Computed values

crystal; space group; case; functional; remark; result
Ru3OsGa4Al4; P4mm; -; r2SCAN, harmonic; -; "ratio of the lowest phonon gap's upper edge to its lower (1 if there is no gap) by r2SCAN 1.06; zero-point energy by r2SCAN 41.8 meV per atom; vibrational entropy at 298 K by r2SCAN 313 J/(mol K)"
Mg6Be24Se25S5; Pm; -; r2SCAN+rVV10, harmonic; -; "top of the phonon spectrum by r2SCAN 628 cm⁻¹; vibrational entropy at 298 K by r2SCAN 1344 J/(mol K); most imaginary phonon (negative, or 0 if there is none) by r2SCAN 0 cm⁻¹; mean frequency of Mg's vibrations by r2SCAN 233 cm⁻¹; mean force constant of Mg by r2SCAN with dispersion forces 86 N/m"
CuNb2Se4; P3m1; -; r2SCAN+rVV10; -; "energy above hull 34 meV/atom; cohesive energy 4.92 eV/atom; states at Fermi level 0.42 per eV per atom; unenhanced Sommerfeld coefficient 6.93 mJ/(mol K²); density 6.61 g/cm³"
tetragonal zircon BiVO4; I4_1/amd; -; DFT-r2SCAN; -; "vibrational entropy (50 K) 17.4 J/(mol K); vibrational entropy (100 K) 49.2 J/(mol K); vibrational entropy (200 K) 105.0 J/(mol K); vibrational entropy (298 K) 147.6 J/(mol K); vibrational entropy (600 K) 237.6 J/(mol K); vibrational entropy (1000 K) 309.6 J/(mol K)"
Ru2PO5; I4_1/amd; on the lattice of Fe2PO5; PBEsol+DMFT; -; electronic heat capacity coefficient γ 3.000 mJ/(mol K²)
epsilon-Ti2N; -; -; DFT-r2SCAN; -; "vibrational entropy (50 K) 1.2 J/(mol K); vibrational entropy (100 K) 8.4 J/(mol K); vibrational entropy (200 K) 30.9 J/(mol K); vibrational entropy (298 K) 51.6 J/(mol K); vibrational entropy (600 K) 96.6 J/(mol K); vibrational entropy (1000 K) 133.2 J/(mol K)"
La2YScP4; P2/m; -; DFT-r2SCAN; -; "energy above hull 55 meV/atom; cohesive energy 5.44 eV/atom; states at Fermi level 0.07 per eV per atom; unenhanced Sommerfeld coefficient 1.28 mJ/(mol K²); density 4.57 g/cm³"
Hf7ZrO16; P-1; -; DFT-r2SCAN; -; "vibrational entropy (50 K) 24 J/(mol K); vibrational entropy (100 K) 103 J/(mol K); vibrational entropy (200 K) 283 J/(mol K); vibrational entropy (298 K) 444 J/(mol K); vibrational entropy (600 K) 802 J/(mol K); vibrational entropy (1000 K) 1092 J/(mol K)"
BaRh6Ge4; P-6m2; -; DFT-r2SCAN; -; "energy above hull 7 meV/atom; cohesive energy 5.19 eV/atom; states at Fermi level 0.37 per eV per atom; unenhanced Sommerfeld coefficient 9.6 mJ/(mol K²); density 9.79 g/cm³"
Cs4K2CuSi2O8; P4_2/mnm; -; DFT-r2SCAN; -; "isochoric heat capacity (50 K) 126 J/(mol K); isochoric heat capacity (100 K) 211 J/(mol K); isochoric heat capacity (200 K) 294 J/(mol K); isochoric heat capacity (298 K) 338 J/(mol K); isochoric heat capacity (600 K) 394 J/(mol K); isochoric heat capacity (1000 K) 413 J/(mol K)"
amorphous SiAlON (36.1 at.% Si, 4.5 at.% Al, 20.8 at.% O and 38.7 at.% N); -; -; r2SCAN+rVV10; a learned potential made the glass; "vibrational entropy at 300 K 1.31 k_B per atom; zero-point energy 108 meV/atom"
TcPdO4; P2_1/c; -; PBEsol+DMFT; -; electronic heat capacity coefficient γ 14.100 mJ/(mol K²)
La6SnSb5; C2/m; -; r2SCAN+rVV10; -; "energy above hull 55 meV/atom; cohesive energy 4.94 eV/atom; states at Fermi level 0.53 per eV per atom; unenhanced Sommerfeld coefficient 14.9 mJ/(mol K²); density 6.20 g/cm³; formation energy with spin-orbit coupling -1.379 eV/atom"
LaY2Cu; P4mm; -; DFT-r2SCAN; -; "energy above hull 80 meV/atom; cohesive energy 4.06 eV/atom; states at Fermi level 0.87 per eV per atom; unenhanced Sommerfeld coefficient 8.16 mJ/(mol K²); density 5.48 g/cm³"
CaRhZn; Imma; -; PBEsol+DMFT; -; electronic heat capacity coefficient γ 3.336 mJ/(mol K²)
SrCa5Se6; C2/m; -; r2SCAN+rVV10; -; "vibrational entropy (50 K) 40 J/(mol K); vibrational entropy (100 K) 144 J/(mol K); vibrational entropy (200 K) 313 J/(mol K); vibrational entropy (298 K) 425 J/(mol K); vibrational entropy (600 K) 629 J/(mol K); vibrational entropy (1000 K) 780 J/(mol K)"